Calculated properties

TlHfO(AsO₄) in Pna2₁, #33
functional: r2SCAN
volume: 16.5 Å³/atom

Ba₂NpMoO₆ in C2/m, #12
functional: r²SCAN+U shifted to the HSE06 gap
refractive index at long wavelengths: 2.33
electronic permittivity: 5.42
refractive index at 589 nm: 2.71
birefringence at long wavelengths: 0.144
birefringence at 589 nm: 0.416
onset of direct absorption at 1 per μm: 1.72 eV

Sr₂IrGa₂ in C2/m, #12
functional: r²SCAN+D3(BJ)-ATM+SOC
density of states within about 0.2 eV of the Fermi level: 0.607 states/eV per atom

Na₃Y₂ScSe₆ in C2/m, #12
functional: r²SCAN+rVV10
field gradient Vzz (Y): 0.90 ×10²¹ V/m²
field gradient's asymmetry (Y): 0.11
field gradient Vzz (Sc): -0.182 ×10²¹ V/m²
field gradient's asymmetry (Sc): 0.48
quadrupole coupling size (Sc): 0.971 MHz
highest NQR line (Sc): 0.203 MHz

MnNi4 in Immm
functional: r2SCAN
remark: metallic, and in good metals electrons carry most of the heat
electronic thermal conductivity by Wiedemann Franz at 300 K (PBEsol): 28 W/(m K)
bulk over shear modulus: 2.09
longitudinal sound speed: 5.98 km/s
transverse sound speed: 3.23 km/s
mean sound speed: 3.61 km/s
Debye temperature: 481 K
minimum lattice thermal conductivity: 1.4 W/(m K)

Bi₂Cu(SeO₃)₄ in P2₁/c, #14
functional: r2SCAN
electron effective mass: 21.00 m_e

Ra₄TiAs₄ in P4̄3n, #218
functional: r²SCAN+rVV10
bulk modulus: 39 GPa

MnCo₄Ga₅ in P4/mmm, #123
functional: r²SCAN+DMFT at 600 K with a fixed double counting
magnetic ions' share of the states at the poorer edge of the gap by DMFT, taken as 0 if there is no gap or a wide band sets it: 0.00 %